Computed values

chalcopyrite CuBSe2 by an optimally tuned hybrid (PBE-based, with a spin-orbit correction) => calculated excess of the least direct gap over the band gap, by the optimally tuned hybrid 0.00 eV
chalcopyrite MgSiP2 in #122 by an optimally tuned hybrid (PBE-based) => calculated excess of the least direct gap over the band gap, by the optimally tuned hybrid 0.00 eV, tuned share of exact exchange at short range 25.5 %, spread of the Wannier function that it's tuned on 2.87 Å²
CsAlTe2 in I4/mcm by an optimally tuned hybrid (PBE-based, with a spin-orbit correction) => calculated excess of the least direct gap over the band gap, by the optimally tuned hybrid 0.59 eV
Y3InN4 in #139 by an optimally tuned hybrid (PBE-based, with a spin-orbit correction) => calculated excess of the least direct gap over the band gap, by the optimally tuned hybrid 0.00 eV
Bi6MoO12 in #148 by an optimally tuned hybrid (PBE-based, with a spin-orbit correction) => calculated excess of the least direct gap over the band gap, by the optimally tuned hybrid 0.33 eV